Calculated properties

| Crystal | Space group | Theory | Result |
|---|---|---|---|
| Cu$_{4}$Ag | Pmmn, no. 59 | r2SCAN | conventional cell volume 127.0 Å³; number of atoms in the cell 10 |
| Ga$_{4}$As$_{3}$Sb | Cm, no. 8 | GFN1-xTB (tight binding) | unit cell volume 404.5 Å³; number of atoms in the cell 16; volume per atom 25.28 Å³ |
| Co$_{8}$Ga | I4/mmm, no. 139 | GAM | conventional cell volume 205.1 Å³; number of atoms in the cell 18; volume per atom 11.39 Å³ |
| Ba$_{2}$Pt$_{2}$Zn | Immm, no. 71 | PBEsol | unit-cell volume (10 atoms) 248.1 Å³; volume per atom 24.81 Å³ |
| SrZrTi$_{2}$O$_{7}$ | C2, no. 5 | r2SCAN | volume of the conventional unit cell (22 atoms) 324.1 Å³ |
| SrB2PbS6 | P-1 | SevenNet-l3i5+D3(BJ) (machine-learned potential) | unit-cell volume (10 atoms) 230.1 Å³ |
| Ba$_{4}$Mg$_{2}$In$_{2}$SiGe$_{3}$ | Fmm2, no. 42 | r2SCAN | unit cell volume 1504 Å³; number of formula units Z 4 |
| C36 NbCo$_{2}$ | P6$_{3}$/mmc, no. 194 | PBEsol | unit cell volume (24 atoms) 292.3 Å³ |